Calculated properties

- InO₄Ta (Cmmm, orthorhombic), p-type transport: HSE06 with spin–orbit coupling S (900 K, doping 1e+18 cm⁻³) 788 μV K⁻¹, S (900 K, doping 1e+19 cm⁻³) 590 μV K⁻¹, S (900 K, doping 1e+20 cm⁻³) 395 μV K⁻¹, S (900 K, doping 1e+21 cm⁻³) 227 μV K⁻¹
- CCl₂OPt (P4₂/m, tetragonal): r2SCAN+rVV10 shortest C–O distance 1.14 Å, shortest Pt–C distance 1.82 Å, shortest Pt–Cl distance 2.27 Å
- AuGaSc₂ (P4/mmm, tetragonal): r²SCAN interband contribution to ε2 at 3 eV 12, interband contribution to ε2 at 5 eV 9.1
- AlLa₂O₆Rh (Pmc2₁, orthorhombic): r²SCAN total magnetic moment per atom 0.00 μB per atom
- AlLa₃S₆ (Cmc2₁, orthorhombic): HSE calculated lowest direct bandgap 3.06 eV
- (2 1 0) AlCo₂Fe surface (Fm-3m, cubic): r²SCAN surface energy σ 2.77 J m⁻²
- HfMnS₅Sr₂ (Cmc2₁, orthorhombic): r²SCAN (remark: without LO-TO splitting) highest-frequency Γ mode without LO–TO splitting 358 1/cm
- GdRbSeTe (R3m, rhombohedral): r2SCAN+rVV10 shifted to the HSE06 gap zero-frequency electronic refractive index 2.41, optical permittivity ε_opt 5.81, refractive index at a wavelength of 589 nm 2.68, double refraction at long wavelengths 0.150, Δn at 589 nm 0.300, direct absorption edge (α = 1 μm⁻¹) 2.44 eV